* ordered Cd0.5Zn0.5GeAs2 (space group I-4), valence-band holes: HSE06 with spin–orbit coupling thermopower S with 1e+18 carriers/cm³ at 900 K 483 μV K⁻¹, thermopower S with 1e+19 carriers/cm³ at 900 K 426 μV K⁻¹, thermopower S with 1e+20 carriers/cm³ at 900 K 244 μV K⁻¹, thermopower S with 1e+21 carriers/cm³ at 900 K 108 μV K⁻¹
* Na3Ce2NpN6 (space group C2/m): DFT (r2SCAN) mh* along b 1.4 m_0, m*h,a 1.4 m_0, hole effective mass perpendicular to the ab plane 9.4 m_0